With DFT-r2SCAN, we obtain for calcium nitride (P3̄m1) a unit cell volume (Z = 1) of 85.50 Å³.
With DFT (LDA), we obtain for Zn3CdSe4 (P-43m) a unit cell volume of 182.2 Å³ and a number of formula units Z of 1.
Calculations on Hf₂Zr₄C₃N₃ (C2/m) with MACE-MPA-0 (machine-learned potential) yield a unit cell volume (Z = 2) of 300.8 Å³.
Calculations on Eu₂CoAl₄Ge₂ (I4/mmm) with DFT-r2SCAN yield a unit cell volume of 350.1 Å³ and a number of formula units Z of 2.
With DFT-r2SCAN, we obtain for Sc₅IrPt₂ (Pbam) a unit cell volume (Z = 2) of 309.9 Å³.
With TM, we obtain for CaInSeS (R3m) a unit cell volume (hexagonal axes) of 290.2 Å³ and a number of atoms in the cell of 12.
With DFT (LDA), we obtain for β-quartz germanium dioxide a unit cell volume of 140.5 Å³, a number of formula units Z of 3 and a volume per atom of 15.61 Å³.
Calculations on Sc₄SnC₂S (P6̄m2) with DFT-r2SCAN yield a unit cell volume (8 atoms) of 134.7 Å³ and a volume per atom of 16.84 Å³.
With HSEsol, we obtain for LiBaBr₃ (Pnma) a unit cell volume (Z = 4) of 551.2 Å³ and a volume per atom of 27.56 Å³.
Calculations on NaAlPH (P63mc) with PET-OMat-S (machine-learned potential) yield a unit cell volume (8 atoms) of 141.9 Å³ and a volume per atom of 17.74 Å³.
With PET-OMAD-S (machine-learned potential), we obtain for MgZn3Se3Te (Imm2) a unit cell volume (32 atoms) of 791.4 Å³.
With SCAN+rVV10, we obtain for vanadium ditelluride (P3̄m1) a unit cell volume (Z = 1) of 76.52 Å³.
With DFT-r2SCAN, we obtain for L12 PtCu₃ a unit cell volume of 50.03 Å³ and a number of atoms in the cell of 4.
With DFT-PBEsol, we obtain for InGa₂PSb₂ (I4̄m2) a unit cell volume (12 atoms) of 328.3 Å³.
Calculations on ZrMnPt₂ (I4/mmm) with PET-OMat-S (machine-learned potential) yield a unit cell volume (8 atoms) of 130.6 Å³ and a volume per atom of 16.32 Å³.
With DFT-r2SCAN, we obtain for CsRh4GeSiAs (P4/nmm) a unit cell volume of 329.4 Å³ and a number of formula units Z of 2.
Calculations on AgCuSn₂ (Pnnm) with SevenNet-0 (machine-learned potential) (remark: doubtful: it relaxed to a cell whose proportions differ from the given one's by over 8%) yield a unit cell volume (8 atoms) of 173.4 Å³ and a volume per atom of 21.68 Å³.
Calculations on Ir₂Au₄Be₂Al (I4/mmm) with DFT-r2SCAN yield a unit cell volume (Z = 2) of 253.3 Å³.
With DFT-PBE, we obtain for ordered Ga₀.₅Al₀.₅N (Pmn2₁) a unit cell volume of 91.39 Å³ and a number of atoms in the cell of 8.
Calculations on TaNi₄ (R3̄m) with BEEF-vdW yield a unit cell volume (hexagonal axes, 15 atoms) of 193.3 Å³ and a volume per atom of 12.88 Å³.
Calculations on Sc₃Ni₂Al (P4/mmm) with DFT-r2SCAN yield a unit cell volume (Z = 1) of 101.5 Å³.
Calculations on Nb₃W₅ (Im3̄m) with PET-OMat-S (machine-learned potential) yield a unit cell volume of 269.7 Å³ and a number of atoms in the cell of 16.
Calculations on Ca3Co4Ge4 (I-43m) with DFT-r2SCAN yield a unit cell volume of 384.8 Å³ and a number of formula units Z of 2.
Calculations on platinum (Fm3̄m) with DFT-PBEsol yield a unit cell volume of 60.16 Å³ and a number of atoms in the cell of 4.
Calculations on BaSi3 (P63/mmc) with DFT-PBE yield a unit cell volume (Z = 2) of 186.9 Å³ and a volume per atom of 23.36 Å³.
Calculations on SrCaN₄ (C2) with DFT-HSE06 yield a unit cell volume of 170.4 Å³ and a number of formula units Z of 2.
Calculations on Mg₄₀Zn₇GeN₃₂ (Imm2) with r²SCANh yield a unit cell volume (Z = 2) of 1947 Å³.
Calculations on La₄N₂Te₃ (C2/m) with r²SCAN+rVV10 yield a unit cell volume of 516.6 Å³ and a number of formula units Z of 2.
Calculations on In₄GeS₃ (I4/mmm) with PET-MAD-S 1.6 (machine-learned potential) yield a unit cell volume of 354.2 Å³, a number of atoms in the cell of 16 and a volume per atom of 22.14 Å³.
With DFT-PBE, we obtain for Cd₆SSe₅ (C2/m) a unit cell volume of 558.0 Å³ and a number of atoms in the cell of 24.
Calculations on Ce₂ThS₅ (Pnma) with DFT-r2SCAN yield a unit cell volume (32 atoms) of 766.4 Å³ and a volume per atom of 23.95 Å³.
With r²SCAN+U, we obtain for Cu₁₆In₇SbO₃₂ (C2) a unit cell volume (112 atoms) of 1158 Å³.